crystal; space group; functional; result
(O2)ZrF5; Cmmm, No. 65; r2SCAN+rVV10; "hole mass (along b) 0.93 m_e; hole mass (along c) 6.7 m_e; hole mass (along a) 18 m_e"
KNbS4; C2/c; r2SCAN+rVV10; "hole mass (at 11° from c) 1.9 m_e; hole mass (along b) 1.9 m_e; hole mass (at 11° from the normal to the bc plane) 3.0 m_e"
NaHg2O2I; P6222, No. 180; r2SCAN meta-GGA; "hole mass (in the ab plane) 0.89 m_e; hole mass (along c) 29 m_e"
Cs2NaCrI6; P-3m1; r2SCAN+U+rVV10; "hole mass (in the ab plane) 0.87 m_e; hole mass (along c) 2.7 m_e"
defect chalcopyrite CdGa2Te4; I-4; r2SCAN+rVV10; "hole mass (in the ab plane) 0.57 m_e; hole mass (along c) 0.60 m_e"
Ag3MoCl7; Cm, No. 8; r2SCAN+U+rVV10; "hole mass (along b) 2.3 m_e; hole mass (at 16° from a) 9.2 m_e; hole mass (at 16° from the normal to the ab plane) 12 m_e"
CsNd2CuS4; Cmcm; r2SCAN+rVV10; "hole mass (along a) 1.2 m_e; hole mass (along c) 4.2 m_e; hole mass (along b) 11 m_e"
K2TlSbCl6; R3, No. 146; r2SCAN+rVV10; "hole mass (in the ab plane) 0.57 m_e; hole mass (along c) 0.71 m_e"
NaTa(BO3)2; R-3, No. 148; r2SCAN meta-GGA; hole mass (in the ab plane) 1.6 m_e
KLuS2; R-3m, No. 166; r2SCAN meta-GGA; "hole mass (in the ab plane) 0.57 m_e; hole mass (along c) 4.3 m_e"
C20H13N3S; P-1, No. 2; r2SCAN+rVV10; "hole mass (at 18° from [110]) 1.1 m_e; hole mass (at 6° from [1−10]) 4.2 m_e; hole mass (at 2° from the normal to the ab plane) 28 m_e"
Ag5(BF4)2F4; P-1, No. 2; r2SCAN meta-GGA; "hole mass (at 15° from the normal to the ab plane) 7.7 m_e; hole mass (at 17° from a) 27 m_e; hole mass (at 20° from the normal to the ac plane) 35 m_e"
C12H12N4O7; P21, No. 4; r2SCAN+rVV10; "hole mass (along b) 0.81 m_e; hole mass (at 4° from a) 12 m_e; hole mass (at 4° from the normal to the ab plane) 48 m_e"
C8H7Br3N2O3; P-1, No. 2; r2SCAN+rVV10; "hole mass (at 19° from b) 3.4 m_e; hole mass (at 19° from the normal to the bc plane) 5.0 m_e; hole mass (along c) 26 m_e"
C10H11NO3S; P-1, No. 2; r2SCAN+rVV10; "hole mass (at 14° from a) 12 m_e; hole mass (at 9° from c) 24 m_e"
CaCu2O4; I41/a, No. 88; r2SCAN meta-GGA; "hole mass (in the ab plane) 5.6 m_e; hole mass (along c) 12 m_e"
TlIn2AlF6; P-1, No. 2; r2SCAN meta-GGA; "hole mass (at 18° from [111]) 0.54 m_e; hole mass (at 18° from [1−1−1]) 1.4 m_e; hole mass (at 14° from [01−1]) 11 m_e"
CaZn2F6; C2/m; r2SCAN meta-GGA; "hole mass (along b) 2.5 m_e; hole mass (at 11° from [101]) 3.5 m_e; hole mass (at 13° from [10−1]) 43 m_e"
C16H18Cs2N4O12V2; P-1, No. 2; r2SCAN+rVV10; "hole mass (at 17° from [110]) 1.2 m_e; hole mass (at 3° from [1−10]) 7.9 m_e"
β-Ca3Al2N4; -; r2SCAN meta-GGA; "hole mass (at 9° from the normal to the ab plane) 0.46 m_e; hole mass (along b) 2.4 m_e; hole mass (at 9° from a) 7.4 m_e"
Co2IO6; P2/m, No. 10; r2SCAN+U; "hole mass (at 19° from [101]) 7.3 m_e; hole mass (at 23° from [10−1]) 25 m_e"
RaDyAgS3; C2/m, No. 12; r2SCAN+rVV10; "hole mass (along b) 0.40 m_e; hole mass (along c) 0.77 m_e; hole mass (normal to the bc plane) 16 m_e"
BaSrSn; Pnma, No. 62; r2SCAN meta-GGA; "hole mass (along b) 0.11 m_e; hole mass (along a) 0.99 m_e; hole mass (along c) 1.7 m_e"
Tl2HgNpCl6; R3, No. 146; r2SCAN+rVV10; "hole mass (in the ab plane) 11 m_e; hole mass (along c) 2.4 m_e"